First-principles data

Compound, Space group, System, Theory, Result
Ge₅Mg₂O₈Zn, P4mm, P = 1.5 GPa, r2SCAN+rVV10, 50th-percentile optical transition energy 5.594 eV
Ge2Mg2Se2STe, Cm, -, hybrid DFT (HSE06), 50th-percentile optical transition energy 3.941 eV; mixing enthalpy with respect to Cm Ge₂Mg₂S₃Te and Cm Ge₂Mg₂Se₃Te 8.098 meV atom⁻¹
ruthenium osmium phosphide Ru₂OsP₁₂, P1, -, r2SCAN+rVV10, 50th-percentile optical transition energy 4.414 eV
lanthanum hafnium zirconium oxide La₄HfZrO₁₀, Amm2, -, DFT (r2SCAN), 50th-percentile optical transition energy 9.027 eV
Al₅As₄InP₂, P3m1, P = 6 GPa, TM, 50th-percentile optical transition energy 4.682 eV
mercury lead sulfide HgPbS, P3m1, -, DFT (LDA), 50th-percentile optical transition energy 2.566 eV
lead cadmium telluride Pb₄CdTe₅, I4/mmm, -, TM, 50th-percentile optical transition energy 2.110 eV
MgSe₂TeZn₂, Cm, -, DFT-PBEsol, 50th-percentile optical transition energy 4.965 eV
AlGa₃SSe₃, P3m1, P = 4.5 GPa, r2SCAN+rVV10, 50th-percentile optical transition energy 5.508 eV
Br₇STa₃, Cm, -, r2SCAN+D3(BJ), 50th-percentile optical transition energy 5.344 eV
ordered Cd₀.₇₅Hg₀.₂₅S, R3m, under biaxial strain of +3% in the (11-20) plane, DFT-PBEsol, 50th-percentile optical transition energy 4.009 eV; total energy per atom referenced to zero strain 11.93 meV atom⁻¹; average in-plane stress (tensile positive) 2.683 GPa
β-GeO₈P₂Sr, -, -, vdW-DF2, 50th-percentile optical transition energy 10.80 eV
Li5AgO4, C2/m, -, HSE06+BSE, 50th-percentile optical transition energy 6.224 eV
Zr2HfS2Se4, P3m1, +1.5% biaxial strain in the (0001) plane, r2SCAN+rVV10, 50th-percentile optical transition energy 3.868 eV; total energy per atom referenced to zero strain 4.924 meV atom⁻¹; average in-plane stress (tensile positive) 2.154 GPa